Calculated properties

compound; space group; theory; result
rhombohedral Y₂PtTe; R-3m; SevenNet-0 (machine-learned potential); "conventional cell volume (hexagonal axes) 339.7 Å³; number of atoms in the cell 12; volume per atom 28.31 Å³"
cubic Mg₃CoNiAl; F-43m; DFT-r2SCAN; "unit cell volume 1534 Å³; number of formula units Z 16"
hexagonal BaZn₂Al₃; P6/mmm; DFT-r2SCAN; "unit-cell volume 124.6 Å³; number of formula units Z 1"
SrSnO3; R-3; DFT-PBEsol; unit cell volume (hexagonal axes, Z = 6) 438.6 Å³
tetragonal ScTaAg₈; P4/m; optB88-vdW; "volume of the conventional unit cell 176.6 Å³; number of atoms in the cell 10"
CdSO4; Cmcm; SevenNet-0 (machine-learned potential); unit-cell volume (24 atoms) 306.6 Å³
orthorhombic MgPd₆Ag₅; Cmmm; DFT-PBEsol; "volume of the conventional unit cell 371.8 Å³; number of formula units Z 2"
hexagonal-diamond Ge; P6₃/mmc; r2SCAN-L; cell volume (4 atoms) 93.01 Å³
monoclinic Cu₂Ag₃Al; P2/m; PET-MAD-S 1.6 (machine-learned potential); "unit-cell volume 89.43 Å³; number of formula units Z 1"
monoclinic MnSn₂F₆; C2/c; r2SCAN+U; "unit cell volume (36 atoms) 649.8 Å³; volume per atom 18.05 Å³"
gamma′-Fe₃NiN; -; PET-OMat-S (machine-learned potential); "unit cell volume 53.54 Å³; number of formula units Z 1; volume per atom 10.71 Å³"
trigonal Li₂InGaO₄; P-3m1; MACE-MPA-0 (machine-learned potential); "volume of the unit cell 101.1 Å³; number of formula units Z 1; volume per atom 12.64 Å³"
Mn5O8; R-3; DFT-HSE06; "unit-cell volume (hexagonal axes) 1234 Å³; number of formula units Z 9"
tetragonal Pd₂FeAl; I4/mmm; DFT-r2SCAN; volume of the conventional unit cell (Z = 2) 112.4 Å³
monoclinic InAu₇O₄; C2/m; TPSS; conventional cell volume (24 atoms) 447.1 Å³
monoclinic Y₂MgAg₆; C2/m; DFT-r2SCAN; unit cell volume (18 atoms) 366.7 Å³
monoclinic TaNbAs₂O₁₀; Pm; DFT-PBEsol; "volume of the unit cell 175.0 Å³; number of atoms in the cell 14; volume per atom 12.50 Å³"
trigonal CuAgInGaO₄; P3m1; SevenNet-0 (machine-learned potential); "unit cell volume 107.0 Å³; number of atoms in the cell 8"
cubic HfPdZn₂; F-43m; rSCAN; "cell volume V 251.9 Å³; number of atoms in the cell 16"
hexagonal LaPt₄Pd; P-6m2; PET-MAD-S 1.6 (machine-learned potential); "volume of the unit cell (6 atoms) 111.5 Å³; volume per atom 18.58 Å³"
monoclinic C₃HF₆KO₄S₂; C2/c; r2SCAN+rVV10; unit cell volume (Z = 8) 1771 Å³
monoclinic AlGe₃N₅; C2/m; DFT-r2SCAN; "cell volume V (Z = 4) 459.7 Å³; volume per atom 12.77 Å³"
Ca2BrCl3; I212121; r2SCAN+rVV10; "cell volume 629.0 Å³; number of atoms in the cell 24"
trigonal Zn₂In₂Se₅; P3m1; r2SCAN+rVV10; "unit cell volume 223.7 Å³; number of formula units Z 1"
hexagonal Sc₂GaTe; P6₃/mmc; DFT-r2SCAN; "volume of the unit cell 190.5 Å³; number of atoms in the cell 8; volume per atom 23.81 Å³"
orthorhombic InAuSb₂; Pmm2; DFT (LDA); "cell volume V (4 atoms) 96.17 Å³; volume per atom 24.04 Å³"
trigonal W₂MoSnC₄; P3m1; r2SCAN+rVV10; "cell volume (Z = 1) 104.9 Å³; volume per atom 13.11 Å³"
orthorhombic BaMgLa₂O₅; Immm; DFT-PBEsol; "volume of the unit cell 273.8 Å³; number of formula units Z 2"
EuNiF4; Cmc21; PBE+U; "cell volume V 337.2 Å³; number of atoms in the cell 24"
cubic Po; Pm-3m; DFT-PBEsol; "volume of the conventional unit cell 35.84 Å³; number of atoms in the cell 1; volume per atom 35.84 Å³"
hexagonal Zn₂SSe; P6₃mc; DFT-PBE; "unit-cell volume 174.9 Å³; number of formula units Z 2; volume per atom 21.86 Å³"
GdScO3; P21/m; DFT-PBEsol; "volume of the conventional unit cell 137.1 Å³; number of atoms in the cell 10"